Calculated properties

formula, symmetry, theory, result
NbOF, P-1, HSE, cell volume 499.7 Å³; number of formula units Z 12
orthorhombic PdGeO3, "Pmma, orthorhombic", r2SCAN+rVV10, cell volume (Z = 2) 123.9 Å³